DFT results

Ho₃CuGeS₇ [P6₃] by r2SCAN meta-GGA → electron density-of-states effective mass 1.2 m_0, conduction-band effective DOS at 300 K 3.1e+19 cm^-3, gap to the next-higher conduction band 0.41 eV, hole effective mass 1.2 m_0, m*_DOS,h 2.0 m_0, effective density of states in the valence band at 300 K 6.9e+19 cm^-3
Li₄Sm₃YSe₈ [R-3m] by r2SCAN meta-GGA → electron density-of-states effective mass 0.80 m_0, conduction-band effective DOS at 300 K 1.8e+19 cm^-3, gap to the next-higher conduction band 0.02 eV, hole effective mass 0.76 m_0, m*_DOS,h 1.8 m_0, effective density of states in the valence band at 300 K 6e+19 cm^-3
CsPuBr6 [R-3m] by r2SCAN+rVV10 → electron density-of-states effective mass 5.9 m_0, conduction-band effective DOS at 300 K 3.6e+20 cm^-3, separation between the lowest conduction band and the next one of the same spin 0.22 eV, hole effective mass 1.3 m_0, m*_DOS,h 1.3 m_0, effective density of states in the valence band at 300 K 3.6e+19 cm^-3
TmSc3(BO3)4 [P-1] by r2SCAN meta-GGA → electron density-of-states effective mass 1.9 m_0, conduction-band effective DOS at 300 K 6.7e+19 cm^-3, gap to the next-higher conduction band 0.08 eV, hole effective mass 2.7 m_0, m*_DOS,h 4.6 m_0, effective density of states in the valence band at 300 K 2.5e+20 cm^-3
guanine (C5H5N5O) [P21/c] by r2SCAN+rVV10 → electron density-of-states effective mass 3.0 m_0, conduction-band effective DOS at 300 K 1.3e+20 cm^-3, gap to the next-higher conduction band 0.00 eV, hole effective mass 3.9 m_0, m*_DOS,h 5.2 m_0, effective density of states in the valence band at 300 K 3e+20 cm^-3
CsHf2(AsO4)3 [R-3c] by r2SCAN meta-GGA → electron density-of-states effective mass 0.55 m_0, conduction-band effective DOS at 300 K 1e+19 cm^-3, gap to the next-higher conduction band 0.63 eV, hole effective mass 11 m_0, m*_DOS,h 7.2 m_0, effective density of states in the valence band at 300 K 4.9e+20 cm^-3
RbMgNpTe₃ [Cmcm] by r2SCAN+rVV10 → electron density-of-states effective mass 3.8 m_0, conduction-band effective DOS at 300 K 1.8e+20 cm^-3, separation between the lowest conduction band and the next one of the same spin 0.00 eV, exchange splitting between the conduction band minima of the two spin channels 0.45 eV, hole effective mass 0.67 m_0, m*_DOS,h 1.2 m_0
POF [P2₁] by r2SCAN+rVV10 → electron density-of-states effective mass 3.7 m_0, conduction-band effective DOS at 300 K 1.8e+20 cm^-3, gap to the next-higher conduction band 0.56 eV, hole effective mass 1.1 m_0, m*_DOS,h 2.5 m_0, effective density of states in the valence band at 300 K 1e+20 cm^-3
InRuF6 [R-3] by r2SCAN meta-GGA → electron density-of-states effective mass 24 m_0, conduction-band effective DOS at 300 K 3e+21 cm^-3, separation between the lowest conduction band and the next one of the same spin 1.05 eV, exchange splitting between the conduction band minima of the two spin channels 0.85 eV, hole effective mass 15 m_0, m*_DOS,h 20 m_0
Ce₄NS₃Cl₃ [Cmc2₁] by r2SCAN meta-GGA → electron density-of-states effective mass 28 m_0, conduction-band effective DOS at 300 K 3.7e+21 cm^-3, separation between the lowest conduction band and the next one of the same spin 0.00 eV, exchange splitting between the conduction band minima of the two spin channels 0.02 eV, m*_DOS,h 22 m_0, effective density of states in the valence band at 300 K 2.6e+21 cm^-3
ZnInAsSe [R3m] by r2SCAN+rVV10 → electron density-of-states effective mass 0.070 m_0, conduction-band effective DOS at 300 K 4.6e+17 cm^-3, gap to the next-higher conduction band 1.20 eV, hole effective mass 0.42 m_0, m*_DOS,h 1.0 m_0, effective density of states in the valence band at 300 K 2.6e+19 cm^-3
Ge₂SiS₄ [P2₁/c] by r2SCAN+rVV10 → electron density-of-states effective mass 2.2 m_0, conduction-band effective DOS at 300 K 8e+19 cm^-3, gap to the next-higher conduction band 0.00 eV, hole effective mass 2.0 m_0, m*_DOS,h 4.1 m_0, effective density of states in the valence band at 300 K 2.1e+20 cm^-3
CsEu(CO₃)₂ [C2/c] by r2SCAN meta-GGA → electron density-of-states effective mass 3.7 m_0, conduction-band effective DOS at 300 K 1.8e+20 cm^-3, separation between the lowest conduction band and the next one of the same spin 0.00 eV, exchange splitting between the conduction band minima of the two spin channels 4.12 eV, hole effective mass 4.6 m_0, m*_DOS,h 3.1 m_0
C₈H₈K₂O₈Zn [C2/c] by r2SCAN+rVV10 → electron density-of-states effective mass 8.9 m_0, conduction-band effective DOS at 300 K 6.6e+20 cm^-3, gap to the next-higher conduction band 0.00 eV, hole effective mass 15 m_0, m*_DOS,h 11 m_0, effective density of states in the valence band at 300 K 9.5e+20 cm^-3
Cs₂Ni(NO₃)₄ [P-1] by r2SCAN+U → electron density-of-states effective mass 18 m_0, conduction-band effective DOS at 300 K 2e+21 cm^-3, separation between the lowest conduction band and the next one of the same spin 0.00 eV, exchange splitting between the conduction band minima of the two spin channels 0.01 eV, m*_DOS,h 9.6 m_0, effective density of states in the valence band at 300 K 7.5e+20 cm^-3
GdAuTe2 [P-421m] by r2SCAN+rVV10 → electron density-of-states effective mass 0.29 m_0, conduction-band effective DOS at 300 K 3.9e+18 cm^-3, separation between the lowest conduction band and the next one of the same spin 0.79 eV, hole effective mass 0.43 m_0, m*_DOS,h 0.76 m_0, effective density of states in the valence band at 300 K 1.7e+19 cm^-3
NaGaF4 [Pbcn] by r2SCAN meta-GGA → electron density-of-states effective mass 0.58 m_0, conduction-band effective DOS at 300 K 1.1e+19 cm^-3, gap to the next-higher conduction band 0.78 eV, hole effective mass 5.5 m_0, m*_DOS,h 7.8 m_0, effective density of states in the valence band at 300 K 5.4e+20 cm^-3
C₁₅H₁₁FN₂O₃S [P-1] by r2SCAN+rVV10 → electron density-of-states effective mass 5.8 m_0, conduction-band effective DOS at 300 K 3.5e+20 cm^-3, gap to the next-higher conduction band 0.11 eV, hole effective mass 26 m_0, m*_DOS,h 12 m_0, effective density of states in the valence band at 300 K 1e+21 cm^-3
CmTaO₄ [C2/c] by r2SCAN meta-GGA → electron density-of-states effective mass 3.6 m_0, conduction-band effective DOS at 300 K 1.7e+20 cm^-3, separation between the lowest conduction band and the next one of the same spin 0.02 eV, hole effective mass 20 m_0, m*_DOS,h 16 m_0, effective density of states in the valence band at 300 K 1.6e+21 cm^-3
TlUCl6 [C2/m] by r2SCAN+U → electron density-of-states effective mass 14 m_0, conduction-band effective DOS at 300 K 1.3e+21 cm^-3, separation between the lowest conduction band and the next one of the same spin 0.00 eV, m*_DOS,h 27 m_0, effective density of states in the valence band at 300 K 3.5e+21 cm^-3, splitting between the top valence band and the next same-spin band 0.10 eV
barium tungstate [P2₁/c] by r2SCAN meta-GGA → electron density-of-states effective mass 6.4 m_0, conduction-band effective DOS at 300 K 4e+20 cm^-3, gap to the next-higher conduction band 0.00 eV, hole effective mass 7.1 m_0, m*_DOS,h 5.2 m_0, effective density of states in the valence band at 300 K 2.9e+20 cm^-3
scheelite-type lutetium orthovanadate [I4₁/a] by r2SCAN meta-GGA → electron density-of-states effective mass 2.7 m_0, conduction-band effective DOS at 300 K 1.1e+20 cm^-3, gap to the next-higher conduction band 0.14 eV, hole effective mass 3.2 m_0, m*_DOS,h 5.9 m_0, effective density of states in the valence band at 300 K 3.6e+20 cm^-3
Pb₄MgTiNb₂O₁₂ [Pmm2] by r2SCAN meta-GGA → electron density-of-states effective mass 1.4 m_0, conduction-band effective DOS at 300 K 4.4e+19 cm^-3, gap to the next-higher conduction band 0.12 eV, hole effective mass 0.60 m_0, m*_DOS,h 0.65 m_0, effective density of states in the valence band at 300 K 1.3e+19 cm^-3
MgP2O6 [C2/c] by r2SCAN meta-GGA → electron density-of-states effective mass 0.52 m_0, conduction-band effective DOS at 300 K 9.3e+18 cm^-3, gap to the next-higher conduction band 1.79 eV, hole effective mass 4.5 m_0, m*_DOS,h 7.0 m_0, effective density of states in the valence band at 300 K 4.6e+20 cm^-3
Li₂Y₂USe₆ [C2/m] by r2SCAN+rVV10 → electron density-of-states effective mass 5.8 m_0, conduction-band effective DOS at 300 K 3.5e+20 cm^-3, separation between the lowest conduction band and the next one of the same spin 0.14 eV, hole effective mass 24 m_0, m*_DOS,h 14 m_0, effective density of states in the valence band at 300 K 1.3e+21 cm^-3
Ag₂HgCl₂F₂ [C2/m] by r2SCAN meta-GGA → electron density-of-states effective mass 0.36 m_0, conduction-band effective DOS at 300 K 5.4e+18 cm^-3, gap to the next-higher conduction band 3.88 eV, hole effective mass 1.9 m_0, m*_DOS,h 4.9 m_0, effective density of states in the valence band at 300 K 2.7e+20 cm^-3
Na2SnTeS4 [I-4] by r2SCAN+rVV10 → electron density-of-states effective mass 2.0 m_0, conduction-band effective DOS at 300 K 7.1e+19 cm^-3, gap to the next-higher conduction band 0.42 eV, hole effective mass 5.7 m_0, m*_DOS,h 13 m_0, effective density of states in the valence band at 300 K 1.1e+21 cm^-3
germanium diselenide [Ibam] by r2SCAN+rVV10 → electron density-of-states effective mass 0.48 m_0, conduction-band effective DOS at 300 K 8.4e+18 cm^-3, gap to the next-higher conduction band 2.05 eV, hole effective mass 1.5 m_0, m*_DOS,h 2.6 m_0, effective density of states in the valence band at 300 K 1.1e+20 cm^-3
K2TiPoS2 [Cmcm] by r2SCAN+rVV10 → electron density-of-states effective mass 2.8 m_0, conduction-band effective DOS at 300 K 1.2e+20 cm^-3, gap to the next-higher conduction band 0.45 eV, hole effective mass 0.67 m_0, m*_DOS,h 1.0 m_0, effective density of states in the valence band at 300 K 2.6e+19 cm^-3
La₃Co₂ScO₉ [P-3m1] by r2SCAN+U → electron density-of-states effective mass 6.3 m_0, conduction-band effective DOS at 300 K 4e+20 cm^-3, gap to the next-higher conduction band 0.00 eV, hole effective mass 4.3 m_0, m*_DOS,h 13 m_0, effective density of states in the valence band at 300 K 1.2e+21 cm^-3
silver metavanadate [Cmcm] by r2SCAN meta-GGA → electron density-of-states effective mass 1.6 m_0, conduction-band effective DOS at 300 K 5.1e+19 cm^-3, gap to the next-higher conduction band 0.58 eV, hole effective mass 1.9 m_0, m*_DOS,h 4.4 m_0, effective density of states in the valence band at 300 K 2.3e+20 cm^-3
FeHf(SO₄)₃ [Cc] by r2SCAN+U → electron density-of-states effective mass 7.3 m_0, conduction-band effective DOS at 300 K 4.9e+20 cm^-3, separation between the lowest conduction band and the next one of the same spin 0.01 eV, m*_DOS,h 25 m_0, effective density of states in the valence band at 300 K 3.1e+21 cm^-3, splitting between the top valence band and the next same-spin band 1.77 eV